Calculated properties

formula & space group & system & expt. & functional & remark & result \\
\hline
strontium bromide iodide (SrIBr) & Pnma, No. 62 & - & - & r2SCAN+D3(BJ) & doubtful: it includes the strain energy of another functional's geometry & ΔEf -2.45 eV atom⁻¹ \\
Ag2CdSiTeS3 & Cm, No. 8 & - & - & PBEsol, with the gap widened to HSE06's & - & high-frequency dielectric constant with the band gap corrected to the HSE06 value 6.4; static permittivity εs (HSE06-corrected band gap) 10.1 \\
ZnNiSnF6 & P312, No. 149 & - & - & HSE06 & - & optical permittivity ε_opt 2.73; optical index n 1.65; birefringence magnitude 0.012; sub-gap reflectivity R 0.060; electronic polarizability 10.9 Å³ per formula unit \\
LaMg3Al2 & Immm & - & - & r2SCAN & - & volume-normalized absorption cross section of a small nanosphere in water (400–700 nm) 13 μm²/μm³; volume-normalized absorption cross section of a small nanosphere in water (700–1350 nm) 3.4 μm²/μm³ \\
chalcopyrite copper indium diselenide & I-42d, No. 122 & - & density 5.77 g/cm³ (chalcopyrite), cohesive energy 3.239 eV per atom (mass spectrometry) & r2SCAN+rVV10 & - & theoretical density 5.77 g/cm³; energy above the lowest-energy combination of other phases -33 meV per atom; E_coh 3.58 eV atom⁻¹; density of states at the Fermi level 0.00 per eV per atom \\
cubic GaP(100) with a tetragonal Ga2AsP(001) [zincblende (100)] overlayer, coincidence cell 2 & - & - & - & r2SCAN+rVV10 & - & shortest interfacial contact distance 2.35 Å; interface dipole Δ -0.18 eV \\
Tl2CuNbS4 & Fddd, No. 70 & - & - & r2SCAN + spin-orbit coupling & - & spin-orbit-induced spin splitting in the valence band 0.00 meV; VB spin-splitting coefficient α 0.00 eV Å; conduction-electron spin splitting 0.00 meV; SOC-induced spin-splitting parameter α (conduction band) 0.00 eV Å \\
InS & Immm & - & - & HSE06 & - & valence band complexity factor Nv*K* from HSE06 4.6; smallest principal hole effective mass (HSE06) 0.85 m_0; HSE06 hole effective mass along the heaviest direction 4.07 m_0; smallest HSE06 direct gap between the top two valence bands near the band edge 0.70 eV; assured hole Fermi surface complexity factor (HSE06) 4.4; assured hole density-of-states effective mass (HSE06) 3.38 m_0 \\
B2 MoAl & - & - & - & TM & - & ΔEf 0.11 eV atom⁻¹ \\
KPbLaBr6 & P-31c, No. 163 & - & - & r2SCAN+rVV10 & - & mean atoms-in-molecules (AIM) charge on K 0.86 e; mean atoms-in-molecules (AIM) charge on Pb 1.22 e; mean atoms-in-molecules (AIM) charge on La 2.02 e; mean atoms-in-molecules (AIM) charge on Br -0.68 e \\
Ti4Mn5Al & P4/mmm & - & - & r2SCAN & - & calculated electronic band gap 0.00 eV \\
Hf6O12(O2) & P-1, No. 2 & - & - & r2SCAN+rVV10 & - & ΔEf -3.42 eV atom⁻¹ \\
Sc3Mn & Cmcm & - & - & r2SCAN + spin-orbit coupling & - & anisotropy constant K 0.25 MJ/m³; MCA energy 0.14 meV per magnetic atom \\
SrAg2GeSeS3 & P1 & - & - & r2SCAN + spin-orbit coupling & The undoped crystal's own electrons and holes change the coefficient by 10 μV/K or more up to 10¹⁸ per cm³ at 900 K, and the second set's often at heavier doping and lower temperature too. Those values hang on the gap, and on giving electrons and holes the same relaxation time. r2SCAN usually makes a gap too narrow. HSE06 gives these bands a gap of 1.25 eV & intrinsic Seebeck coefficient at 600 K with DOS scattering -305 μV/K; intrinsic Seebeck coefficient at 900 K with DOS scattering -138 μV/K \\
Sc2TiAl9 & P4/mmm, No. 123 & - & - & r2SCAN & - & mean atoms-in-molecules (AIM) charge on Sc 1.25 e; mean atoms-in-molecules (AIM) charge on Ti 0.91 e; mean atoms-in-molecules (AIM) charge on Al -0.38 e \\
Ca2Ni3O8 & C2/m, No. 12 & - & - & r2SCAN+U & - & static dielectric constant κ 11.4 \\
Ti3Hg2B4 & P-3m1, No. 164 & - & - & r2SCAN+rVV10 & - & magnetic moment 0.00 μB/atom \\
CaCrO(AsO4) & C2/c & - & - & r2SCAN+U & - & Cr 3d orbital occupancy per atom 4.1; occupied Cr 3d band center relative to the valence band maximum -2.66 eV; As 4s orbital occupancy per atom 0.5; occupied As 4s band center relative to the valence band maximum -10.68 eV; As 4p orbital occupancy per atom 1.2; occupied As 4p band center relative to the valence band maximum -7.13 eV \\
MgSnTeO6 & P-31c & at 600 K & - & r2SCAN & - & median mean free path (MFP) of heat-conducting phonons 34 nm; median group velocity vg of the heat carriers 3.9 km/s; median τ of heat-carrying phonons 8.3 ps \\
CsPt(HF2)F4 & C2, No. 5 & - & - & r2SCAN & - & EFG Vzz (Cs) -2.69 ×10²¹ V/m²; Cs-site field-gradient asymmetry parameter 0.96; unsigned quadrupole coupling constant (QCC) of Cs 0.223 MHz; highest-frequency Cs NQR line 0.043 MHz; EFG Vzz (H) 0.79 ×10²¹ V/m²; H-site field-gradient asymmetry parameter 0.11 \\
BaY2Se4 & Cmcm, No. 63 & - & - & r2SCAN+rVV10 & - & bulk modulus B0 57 GPa \\
orthorhombic copper cadmium germanium sulfide & - & - & - & HSE06 + spin-orbit coupling & - & intrinsic Seebeck coefficient at 900 K with DOS scattering -931 μV/K \\
anatase hafnium dioxide & I4_1/amd, No. 141 & - & - & PET-OMAD-S+D3(BJ) (machine-learned potential) & - & energy relative to the Pca21 phase 65.06 meV per atom \\
CsKTe & F-43m, No. 216 & - & - & HSE06 & - & theoretical density 3.096 g/cm³; mean nearest-neighbor separation 3.737 Å; unit-cell edge length a 8.630 Å; average nearest-neighbor distance at the 8-coordinate Te site 3.737 Å \\